At the DFT (r2SCAN) level, the O8Pt3Zn2 (110) surface (P4332, cubic) shows a valence band maximum below the vacuum level of 6.31 eV.
At the DFT (r2SCAN) level, YAg3 (Pm-3n) (remark: elastically unstable) shows a 11 component of the elastic stiffness tensor in Voigt notation of 179 GPa, a 12 component of the elastic stiffness tensor in Voigt notation of 45.3 GPa and a 44 component of the elastic stiffness tensor in Voigt notation of -14.2 GPa.
At the DFT (r2SCAN) level, the CaSiSr (102) surface (Pnma, orthorhombic) shows a surface energy per unit area of 0.79 J/m².
At the r2SCAN+U level, GdNiO3Rb (Cmcm, orthorhombic) shows an absolute value of the nuclear quadrupole coupling constant of gadolinium of 642 MHz, a highest Gd NQR frequency of 336 MHz, an electric field gradient Vzz at Ni of -14.5 ×10²¹ V/m², a nickel electric field gradient (EFG) asymmetry parameter of 0.31, an absolute value of the nuclear quadrupole coupling constant of nickel of 56.8 MHz and a highest Ni NQR frequency of 28.9 MHz.
At the r2SCAN+SOC level, n-type carriers in Lu2O4Zn (C2/m, monoclinic) shows a Seebeck coefficient (1e+18 cm⁻³ doping, 300 K) of -406 μV/K, a Seebeck coefficient (1e+19 cm⁻³ doping, 300 K) of -216 μV/K and a Seebeck coefficient (1e+20 cm⁻³ doping, 300 K) of -70 μV/K.
According to r2SCAN+U, CeF7Zr (P21, monoclinic) has an E above hull of 28 meV atom⁻¹ and a volumetric mass density of 3.92 g/cm3.
According to DFT (r2SCAN), Mo3Ti (P4/nmm, tetragonal) has a volumetric mass density of 8.902 g/cm3, a ⟨dNN⟩ of 2.694 Å, a length of lattice vector a of 3.142 Å, a c of 12.69 Å and an average nearest-neighbor distance at the 8-coordinate Ti site of 2.765 Å.
According to DFT (r2SCAN), InGaN2 (I-42d) (remark: signs depend on the cell's orientation) has an ionic Pockels tensor component r41^ion of 1.58 pm/V and an ionic Pockels tensor component r63^ion of 1.38 pm/V.
According to r2SCAN+U+rVV10 shifted to the HSE06 gap, Cl8Mg3V (R-3m, rhombohedral) has a lowest photon energy with direct absorption coefficient α_dir ≥ 1 μm⁻¹ of 5.60 eV, a theoretical absorption threshold measured from the band-gap energy of 1.10 eV, a lowest photon energy with direct absorption coefficient α_dir ≥ 10 μm⁻¹ of 7.22 eV, an absorption coefficient at 589 nm from direct transitions of 0.00 per μm and an ideal solar cell efficiency η (thickness L = 0.5 μm, direct absorption) of 0.0 %.
At the DFT (r2SCAN) level, CaAuZn2Si (I4mm) shows a wavelength of the dip in R(λ) of 710 nm and a reflectance at the dip of 42 %.
At the r2SCAN+rVV10 level, In2TeS5 (P1) shows a 44 component of the elastic stiffness tensor in Voigt notation of 11.9 GPa, a 55 component of the elastic stiffness tensor in Voigt notation of 7.6 GPa, a 66 component of the elastic stiffness tensor in Voigt notation of 17.6 GPa, a 14 component of the elastic stiffness tensor in Voigt notation of 0.2 GPa, a 15 component of the elastic stiffness tensor in Voigt notation of -2.5 GPa and a 16 component of the elastic stiffness tensor in Voigt notation of -4.5 GPa.
At the DFT (r2SCAN) level, AlCrFeMn (R3m, rhombohedral) shows a volume of 12.9 Å³ per atom.